DFT results

Crystal; Space group; Method; Result
triclinic ZnCs₃F₆; P1̄, No. 2; vdW-DF3-opt1; unit cell volume (10 atoms) 198.7 Å³
Rb2Ti4O9; C2/m; r²SCAN+U; "unit cell volume 841.8 Å³; number of formula units Z 4"
monoclinic GaCu₂S₃; Cm, No. 8; MACE-MPA-0 (machine-learned potential); "unit cell volume (12 atoms) 225.1 Å³; volume per atom 18.76 Å³"
MgBe2F6; C2; DFT (r2SCAN); "unit cell volume (Z = 2) 229.5 Å³; volume per atom 12.75 Å³"
orthorhombic Cd₃MgTe₄; Pmm2, No. 25; hybrid DFT (HSE06); "unit cell volume 279.5 Å³; number of atoms in the cell 8; volume per atom 34.93 Å³"
NiAs-type titanium monoselenide; P6₃/mmc, No. 194; PET-OMat-S (machine-learned potential); unit cell volume (4 atoms) 68.93 Å³
CrVO4-type iron vanadate; -; r²SCAN+U; "unit cell volume 286.6 Å³; number of formula units Z 4"
rock-salt YS; Fm-3m; revPBE; unit cell volume (8 atoms) 172.1 Å³
tetragonal Ga₃IrLa; I4mm, No. 107; DFT (PBEsol); unit cell volume (10 atoms) 195.8 Å³
orthorhombic IrTe₂Cl; Pca2₁, No. 29; r²SCAN+rVV10; unit cell volume (Z = 4) 396.0 Å³
NaCl-type thulium monosulfide; -; DFT (r2SCAN); "unit cell volume 158.1 Å³; number of atoms in the cell 8"
monoclinic VZrGe₂; P2₁/m, No. 11; DFT (r2SCAN); "unit cell volume 137.5 Å³; number of atoms in the cell 8; volume per atom 17.19 Å³"
FrPb2F5; I4/mmm; hybrid DFT (HSE06); "unit cell volume 340.4 Å³; number of formula units Z 2; volume per atom 21.27 Å³"
cubic ThCaF₆; Fm3̄m, No. 225; HISS; unit cell volume (Z = 4) 726.9 Å³
tetragonal NbCs₂F₄; I4/mmm, No. 139; DFT (r2SCAN); "unit cell volume 280.4 Å³; number of atoms in the cell 14; volume per atom 20.03 Å³"
monoclinic ZrHfS₂Se₂; P2₁/m, No. 11; PET-OMat-S+D3(BJ) (machine-learned potential); "unit cell volume 278.2 Å³; number of formula units Z 2"
tetragonal HfScCN; P4/mmm, No. 123; DFT (r2SCAN); unit cell volume (4 atoms) 47.92 Å³
trigonal Ge₄S₃SeTe₄; P3m1, No. 156; BEEF-vdW; "unit cell volume 318.9 Å³; number of formula units Z 1"
tetragonal zinc orthotitanate; P4₃22, No. 95; hybrid DFT (HSE06); unit cell volume (28 atoms) 303.0 Å³
Au2Pb; Fd-3m; DFT (PBEsol); "unit cell volume 503.3 Å³; number of formula units Z 8; volume per atom 20.97 Å³"
monoclinic Al₄SbPAs₂; Pm, No. 6; PET-MAD-S 1.6 (machine-learned potential); unit cell volume (8 atoms) 190.9 Å³
wurtzite boron nitride; -; DFT (PBE); "unit cell volume 23.88 Å³; number of formula units Z 2"
rhombohedral HgBa₈N₄; R3̄m, No. 166; r²SCAN+rVV10; "unit cell volume (hexagonal axes) 1318 Å³; number of atoms in the cell 39"
tetragonal Y₂Sb; P4/nmm, No. 129; hybrid DFT (HSE06); unit cell volume (Z = 2) 168.9 Å³
UPb; P4/mmm; DFT (PBEsol); "unit cell volume 50.32 Å³; number of formula units Z 1"
rhombohedral IrNi; R3̄m, No. 166; DFT (r2SCAN); unit cell volume (hexagonal axes, Z = 3) 76.38 Å³
HClO; Cc; r²SCAN+D4; unit cell volume (12 atoms) 230.6 Å³
tetragonal GaInCu₂Se₄; I4̄, No. 82; CHGNet 0.3.0 (machine-learned potential); unit cell volume (16 atoms) 383.4 Å³
rhombohedral Al₃Si₂P₃; R3m, No. 160; DFT (r2SCAN); "unit cell volume (hexagonal axes) 494.6 Å³; number of formula units Z 3"
tetragonal NbTl₂NaSe₄; I4̄2m, No. 121; vdW-DF-cx; unit cell volume (16 atoms) 461.1 Å³
orthorhombic SnTlBr₂F; Imm2, No. 44; r²SCAN+rVV10; "unit cell volume 274.3 Å³; number of formula units Z 2"
triclinic Ag₂BaTe₂Se₆; P1̄, No. 2; r²SCAN+rVV10; "unit cell volume (Z = 1) 299.5 Å³; volume per atom 27.23 Å³"